First-principles data

* monoclinic Pr2Te4O11 (space group C2/c): DFT-r2SCAN vibrational contribution to the free energy at 50 K 59 meV/atom, vibrational contribution to the free energy at 100 K 57 meV/atom, vibrational contribution to the free energy at 200 K 44 meV/atom, vibrational contribution to the free energy at 298 K 23 meV/atom, vibrational contribution to the free energy at 600 K -78 meV/atom, vibrational contribution to the free energy at 1000 K -268 meV/atom
* wurtzite-kesterite ZnCu2SiS4, (010) facet, top layer CuZnS2, then SiS, from the bulk band edges: DFT-r2SCAN surface ionisation energy 5.39 eV
* baddeleyite (ZrO2), (La_Zr–Y_Zr) defect complex: PBE0 (remark: the host may rearrange around La_Zr–Y_Zr(+1)) (0/+) thermodynamic transition level above the valence band edge 0.83 eV
* orthorhombic Ni2W (space group Cmcm): SevenNet-0 (machine-learned potential) (remark: without LO-TO splitting) top zone-centre optical mode 221 cm⁻¹
* triclinic AuRbSiH6 (space group P1): DFT-r2SCAN m*_h (5° off [11−1]) 4.5 mₑ, m*_h (19° off [1−10]) 5.7 mₑ, m*_h (8° off [101]) 11 mₑ
* orthorhombic ordered Ta0.25Nb0.75Mo (space group Pmmm), -0.8% [010] uniaxial strain: DFT-r2SCAN average volume per atom 16.6 Å^3/atom
* Zn8Sb (space group I4/mmm): DFT-r2SCAN (remark: elastically unstable) crystal density 7.37 g/cm3
* tetragonal CsH4F5 (space group I4_1/a): DFT-HSE06 computed E_g^dir 9.66 eV, computed E_g^SOC 9.54 eV
* triclinic W2ScCuO8 (space group P-1), conduction-band electrons: HSE06 + SOC (S²σ/τ)_max at T = 300 K 12 ×10¹⁰ W/(m K² s), (S²σ/τ)_max at T = 600 K 25 ×10¹⁰ W/(m K² s), (S²σ/τ)_max at T = 900 K 29 ×10¹⁰ W/(m K² s)
* AlVO4 (space group P2/c): DFT-r2SCAN effective mass of electrons 2.80 mₑ
* tetragonal Pd2FeV (space group P4/mmm): DFT-r2SCAN R at λ = 450 nm 63 %, R at λ = 550 nm 65 %, R at λ = 633 nm 64 %, R at λ = 650 nm 64 %
* tetragonal RhCaAs2 (space group P4/nmm): DFT-r2SCAN per-atom electron population of the occupied Rh(4d) states 8.2, rhodium 4d band centre (filled states only, Fermi level at zero) -3.51 eV, per-atom electron population of the occupied As(4s) states 1.7, arsenic 4s band centre (filled states only, Fermi level at zero) -11.25 eV, per-atom electron population of the occupied As(4p) states 3.8, arsenic 4p band centre (filled states only, Fermi level at zero) -3.44 eV
* orthorhombic AuPtNi14 (space group Amm2): DFT-r2SCAN E_f 0.06 eV per atom
* rhombohedral Mn2Cm3Sb3O14 (space group R-3m): r²SCAN+U average QTAIM charge of Mn 1.56 e, average QTAIM charge on Cm 2.17 e, average QTAIM charge of Sb 3.08 e, average QTAIM charge of O -1.35 e
* rhombohedral Nb7TaLi8O24 (space group R3), H_i defect: r²SCAN with HSE06 band edges emission linewidth at 300 K for hole capture by the 0 charge state 0.62 eV
* TaNb2Se (space group P4/nmm), spin-orbit: if heavy: Eliashberg theory (on r²SCAN's linear response, with PBEsol's spin-orbit correction) isotropic Eliashberg T_c (r2SCAN, SOC-corrected where applicable) 4.8 K, r2SCAN superconducting critical temperature from the anisotropic Eliashberg equations with any spin–orbit coupling (SOC) correction applied 6.3 K, EPC constant λ (r2SCAN, SOC-corrected where applicable) 0.78, Allen-Dynes logarithmic average frequency ω_ln (r2SCAN, any SOC correction included) 12.7 meV, electronic heat capacity coefficient calculated with r2SCAN, after any correction for spin-orbit interaction 12.63 mJ/(mol K²), r2SCAN London penetration depth λ_L in the clean limit, including any SOC correction 73 nm
* orthorhombic Zn6Au6La (space group Immm): DFT-r2SCAN plasma frequency 4.69 eV, root-mean-square Fermi velocity 7.18 ×10⁵ m/s, λ × ρ_0 17.1 ×10⁻¹⁶ Ω m², lowest Drude plasma frequency 4.12 eV, plasma frequency along the direction where it is highest 5.56 eV, resistivity × MFP along the best axis 13.0 ×10⁻¹⁶ Ω m²
* cubic Ba2BN2Cl (space group I4_132): DFT-r2SCAN energy above hull (E_hull) 10 meV/atom, atomisation energy per atom 5.20 eV per atom, crystal density 4.34 g/cm3; vs observed: Ba2BN2Cl (cubic): density = 4.44 g/cm³ (173 K, calculated from X-ray cell)
* rhombohedral AgBa4F10 (space group R-3m): DFT-r2SCAN basal-plane hole effective mass 1.6 mₑ
* Ag2MgInF7 (space group Imma), electrons: HSE06 + SOC Seebeck coefficient at 900 K and a carrier concentration of 1e+18 cm⁻³ -554 uV/K, Seebeck coefficient at 900 K and a carrier concentration of 1e+19 cm⁻³ -358 uV/K, Seebeck coefficient at 900 K and a carrier concentration of 1e+20 cm⁻³ -172 uV/K
* tetragonal Mo4TbNa5O16 (space group I4_1/a): r²SCAN shifted to the HSE06 gap refractive index for 589 nm light polarised normal to the c axis 1.94, refractive index at 589 nm for light polarized along c 1.95
* triclinic TiCr7O12 (space group P1): r²SCAN+U second-order elastic constant C45 2.1 GPa, second-order elastic constant C46 1.0 GPa, second-order elastic constant C56 -9.8 GPa
* orthorhombic AlInSc2N4 (space group Cmmm), ε_biax = -1% in the (100) plane: DFT-r2SCAN average volume per atom 10.8 Å^3/atom
* BaTe5 (space group Cmmm): r²SCAN+rVV10 density of states at the Fermi level with spin-orbit coupling 0.51 per eV per atom